Y6Cu2ZnAg3 (I4mm) was studied in r2SCAN, where its unit cell volume equals 542.6 Å³ and its number of atoms in the cell equals 24. OSnTi3 (Pm-3m, No. 221) was studied in PBEsol, where its unit cell volume (Z = 1) equals 71.82 Å³. Cs3Cu3P2 (R-3m, No. 166) was studied in r2SCAN, where its unit cell volume (hexagonal axes) equals 692.9 Å³ and its number of formula units Z equals 3. Within MACE-MPA-0 (machine-learned potential), HfTa2VO8 (C222) is found to have a unit cell volume of 323.5 Å³, a number of formula units Z of 2 and a volume per atom of 13.48 Å³. Within MACE-MPA-0 (machine-learned potential), Ag8Sb (I4/mmm) is found to have a unit cell volume of 338.8 Å³ and a number of formula units Z of 2. Within r²SCAN+rVV10, Ca2N2Zr (P-3m1, No. 164) is found to have a unit cell volume of 86.00 Å³, a number of atoms in the cell of 5 and a volume per atom of 17.20 Å³. Within CHGNet 0.3.0 (machine-learned potential), LaPb3 (Pm-3m, No. 221) is found to have a unit cell volume (4 atoms) of 123.6 Å³ and a volume per atom of 30.90 Å³. Within SevenNet-0 (machine-learned potential), AlCu2InO4 (C2/m, No. 12) is found to have a unit cell volume (16 atoms) of 196.2 Å³. face-centered cubic Au was studied in EAM (force field), where its unit cell volume (4 atoms) equals 67.92 Å³. Within WC, Ag3La2Sc (P4/mmm, No. 123) is found to have a unit cell volume of 142.4 Å³ and a number of atoms in the cell of 6. NbNi5Ga4 (P63/mmc) was studied in r2SCAN, where its unit cell volume equals 250.6 Å³ and its number of formula units Z equals 2. Within PET-MAD-S 1.6 (machine-learned potential), rock-salt PbSe (Fm-3m) is found to have a unit cell volume (8 atoms) of 236.7 Å³. Within r2SCAN, Ge2SmTc2 (I4/mmm, No. 139) is found to have a unit cell volume of 184.9 Å³ and a number of formula units Z of 2. KCd2Hg2P3 (R-3m) was studied in PET-MAD-S 1.6 (machine-learned potential), where its unit cell volume (hexagonal axes) equals 600.3 Å³ and its number of atoms in the cell equals 24. Within r²SCAN+rVV10, LiSrAs (P63/mmc) is found to have a unit cell volume (6 atoms) of 140.8 Å³ and a volume per atom of 23.47 Å³. hcp Nb (P6_3/mmc, No. 194) was studied in PET-OMat-S (machine-learned potential), where its unit cell volume (2 atoms) equals 37.72 Å³ and its volume per atom equals 18.86 Å³. Within r²SCAN+U, AlCoF5 (Immm, No. 71) is found to have a unit cell volume (14 atoms) of 161.8 Å³. WMo6 (R-3m) was studied in PBEsol, where its unit cell volume (hexagonal axes, Z = 3) equals 322.9 Å³ and its volume per atom equals 15.38 Å³. hcp Fe was studied in PBE, where its unit cell volume (2 atoms) equals 20.35 Å³ and its volume per atom equals 10.17 Å³. Ge2PbSi (R3m, No. 160) was studied in LDA, where its unit cell volume (hexagonal axes) equals 295.8 Å³, its number of formula units Z equals 3 and its volume per atom equals 24.65 Å³. EuIn2 (P63/mmc) was studied in PBE, where its unit cell volume equals 171.7 Å³ and its number of formula units Z equals 2. Within rVV10, Al2I2P2Zn (R3m, No. 160) is found to have a unit cell volume (hexagonal axes) of 1155 Å³ and a number of formula units Z of 6. Ag2CuO4Si (I-4, No. 82) was studied in r2SCAN, where its unit cell volume (16 atoms) equals 206.1 Å³ and its volume per atom equals 12.88 Å³. AgHfMg4 (P4/mmm, No. 123) was studied in PBEsol, where its unit cell volume equals 122.1 Å³ and its number of atoms in the cell equals 6.